Experiment gives unstrained LiNbO3 (trigonal, R3c) a band gap of 4.2 eV (single crystal). Within GW (G0W0@HSE06), trigonal lithium niobate (-1.2% uniaxial strain along [0001]) is found to have a calculated E<sub>g</sub> of 5.57 eV.

Pb2NiPaS5 (Cmc21) was studied in DFT-HSE06, where its calculated E<sub>g</sub> equals 1.66 eV.

Within DFT-HSE06, Ca11Si9As16 (P1) is found to have a calculated E<sub>g</sub> of 1.17 eV.

V<sub>9</sub>O<sub>17</sub> (P-1) (+1.5% biaxial strain in the (001) plane, other dimensions held) was studied in DFT-HSE06 (remark: doubtful: the cells may differ in a second way, such as a distortion that only some of them made, so their differences needn't come from the stated change), where its calculated E<sub>g</sub> equals 0.75 eV.